Simulation summary

Calculations on orthorhombic B4BeTi (space group Immm, orthorhombic) with r2SCAN yield a net moment per formula unit of 0.00 μB.

Calculations on HfSiO4 (space group I41/amd) with PBEsol yield a net moment per formula unit of 0.00 μB.

With r²SCAN+rVV10, we obtain for cubic GaLa3N (space group Pm-3m, cubic) a net moment per formula unit of 0.00 μB.

With r2SCAN, we obtain for Co3Se4 (space group C2/m) a net moment per formula unit of 0.00 μB.

Calculations on cubic AsNiTm (space group F-43m, cubic) with WC (remark: doubtful: the run may have ended in a false, metastable or unconverged electronic or spin state; another spin order may be lower) yield a net moment per formula unit of 1.81 μB.

With PBEsol+SOC, we obtain for tetragonal CaMn2Sn2 (space group I4/mmm, tetragonal) a net moment per formula unit of 0.00 μB.

Calculations on TaWSi4 (space group P6222) with r2SCAN yield a net moment per formula unit of 0.00 μB.

With PBEsol, we obtain for monoclinic Mg2Mn3O8 (space group C2/m, monoclinic) (remark: other calculations of this phase find no net moment) a net moment per formula unit of 9.00 μB.

With r²SCAN+U, we obtain for orthorhombic Cr2F6Na (space group Cccm, orthorhombic) (remark: the magnetic order is undecided) a net moment per formula unit of 3.00 μB.

Calculations on monoclinic B2CFe3Sc6Zn3 (space group C2/m, monoclinic) with PBEsol yield a net moment per formula unit of 0.09 μB.

With r2SCAN, we obtain for orthorhombic CoNbZr (space group Fmmm, orthorhombic) a net moment per formula unit of 0.00 μB.

Calculations on cubic S8Sc4Si (space group F-43m, cubic) with r2SCAN yield a net moment per formula unit of 0.00 μB.

With r2SCAN, we obtain for zinc-blende BeS (space group F-43m) a net moment per formula unit of 0.00 μB.

Calculations on tetragonal Ba2CoHgO4 (space group P4/mmm, tetragonal) with PBEsol (remark: another spin order may be lower) yield a net moment per formula unit of 1.78 μB.

Calculations on orthorhombic F5RbXe (space group Pnma, orthorhombic) with r²SCAN+rVV10 yield a net moment per formula unit of 0.00 μB.

With r2SCAN, we obtain for rhombohedral AlH6Tb (space group R-3, rhombohedral) (remark: 4f moments left out) a net moment per formula unit of 0.00 μB.

With optB88-vdW, we obtain for rhombohedral Co3Ga3MnPb (space group R3, rhombohedral) (remark: another spin order may be lower) a net moment per formula unit of 5.02 μB.

Calculations on orthorhombic CaCoSi2 (space group Cmcm, orthorhombic) with r2SCAN yield a net moment per formula unit of 0.00 μB.

With r2SCAN, we obtain for Sr2NiAuAs2 (space group P-6m2) a net moment per formula unit of 0.00 μB.

With r²SCAN+U, we obtain for orthorhombic CuFMnO3 (space group Imma, orthorhombic) a net moment per formula unit of 0.00 μB.

Calculations on cubic CoTi (space group Pm-3m, cubic) with LAK (remark: doubtful) yield a net moment per formula unit of 0.9 μB.

With PBEsol, we obtain for orthorhombic CrO4W (space group Cmmm, orthorhombic) (remark: not the ground state) a net moment per formula unit of 3.19 μB.

With HSE06, we obtain for orthorhombic lithium superoxide (space group Cccm, orthorhombic) a net moment per formula unit of 0.00 μB.

Calculations on Ti24N31 (space group Cmmm) with r2SCAN yield a net moment per formula unit of 0.00 μB.

With r²SCAN+U+rVV10, we obtain for monoclinic Cl5HW2 (space group Cm, monoclinic) a net moment per formula unit of 0.00 μB.

With r²SCAN+rVV10, we obtain for orthorhombic Se3SnTi (space group Pnma, orthorhombic) a net moment per formula unit of 0.00 μB.

With r2SCAN, we obtain for tetragonal Ag2GeMnS4 (space group I-4, tetragonal) a net moment per formula unit of 0.00 μB.

With PBE, we obtain for AcN (space group Fm-3m) a net moment per formula unit of 0.00 μB.

Calculations on 2H-barium manganite (space group P63/mmc, hexagonal) with PBE+U (remark: not the ground state) yield a net moment per formula unit of 3.0 μB.

Calculations on orthorhombic strontium sulfate (space group Cmcm, orthorhombic) with HSE06 yield a net moment per formula unit of 0.00 μB.

With r2SCAN, we obtain for V12ZnSn3 (space group Pmmm) a net moment per formula unit of 0.00 μB.

With r2SCAN, we obtain for monoclinic BiSc3Se2 (space group C2/c, monoclinic) a net moment per formula unit of 0.00 μB.